DFT results

Calculations on the point defect Ni_Co⁰ in CoPd₂Ni₂ in I4/mmm (25-atom cell) with r²SCAN yield an average outward movement of the atoms coordinating the defect site of 0.001 Å and a largest host-atom relaxation distance of 0.013 Å.
Calculations on the point defect V_Co⁰ (site 1 of 3) in Mn₆Co₅Pt in Immm (24-atom cell) with PBEsol yield an average outward movement of the atoms coordinating the defect site of -0.076 Å and a largest host-atom relaxation distance of 0.093 Å.
Calculations on the point defect V_La⁰ in LaYSc₂O₆ in Pmn2₁ (40-atom cell) with HSE06 yield an average outward movement of the atoms coordinating the defect site of 0.175 Å and a largest host-atom relaxation distance of 0.240 Å.
With r²SCAN, we obtain for the point defect V_In⁰ (site 2 of 2) in In₃AlSb₄ in Amm2 (32-atom cell) an average outward movement of the atoms coordinating the defect site of -0.344 Å and a largest host-atom relaxation distance of 0.568 Å.
With r²SCAN, we obtain for the point defect V_N⁰ (site 4 of 4) in Hf₄CN₃ in C2/m (48-atom cell) an average outward movement of the atoms coordinating the defect site of 0.020 Å and a largest host-atom relaxation distance of 0.035 Å.
With r²SCAN, we obtain for a neutral Rh-on-Na antisite (site 2 of 2) in Na2LiRhCl6 in R3 (30-atom cell) an average outward movement of the atoms coordinating the defect site of -0.220 Å and a largest host-atom relaxation distance of 0.524 Å.
Calculations on the point defect V_Au⁰ (site 2 of 5) in Mg₂Au₉ in P1̄ (33-atom cell) with r²SCAN yield an average outward movement of the atoms coordinating the defect site of -0.053 Å and a largest host-atom relaxation distance of 0.086 Å.
Calculations on a neutral In vacancy in Ca4InSb in P4/mmm (24-atom cell) with r²SCAN yield an average outward movement of the atoms coordinating the defect site of 0.095 Å and a largest host-atom relaxation distance of 0.103 Å.